First-principles data

According to GGA-PBEsol, HfVO4 in P-42_1m (remark: another spin order may be lower) has a total spin moment of 1.00 μB per formula unit.
At the HSE level, Cu2ZnSiTe3S in P1 shows a total spin moment of 0.00 μB per formula unit.